Simulation summary

Calculations on monoclinic FrLiPbO3 (space group No. 11) with HSE06 yield a theoretical least direct gap of 2.68 eV, a theoretical band gap with spin-orbit coupling of 2.53 eV and a theoretical least direct gap with spin-orbit coupling of 2.64 eV. Calculations on orthorhombic CaZn2O3 (space group No. 62) with r2SCAN yield a net magnetic moment of 0.00 μB/atom. With r2SCAN with HSE06 band edges, we obtain for F on the O site in orthorhombic Bi2O2(SeO4) (space group No. 68) (8h position, fractional coordinates 0.25, 0, 0.01, at the chemical potentials of the compound's decomposition products) a formation energy with Fermi level at valence band top (charge +1) of -1.37 eV, a formation energy with Fermi level at valence band top (charge 0) of 1.55 eV and a formation energy with Fermi level at valence band top (charge -1) of 3.46 eV. With r2SCAN, we obtain for tetragonal LaTiTaIr2 (space group No. 119) a permittivity at 633 nm (ε1) of 2.1 and a permittivity at 633 nm (ε2) of 22. With r2SCAN+rVV10, we obtain for triclinic C20H16Br2 (space group No. 2) ((001) in-plane biaxial strain of +0.8%) an energy relative to the unstrained cell of 0.052 meV/atom and a mean in-plane stress, positive in tension of 0.145 GPa. Calculations on trigonal ThOs2P2 (space group No. 154) with r2SCAN yield a formation energy of -0.92 eV/atom. Calculations on orthorhombic V3Rh5 (space group No. 38) with r2SCAN yield an electron-phonon coupling constant λ of 0.915 and an electrons' mean free path at 300 K of 2.470 nm. With r2SCAN, we obtain for tetragonal La2Ir4InAs3 (space group No. 115) a bulk modulus of 154 GPa.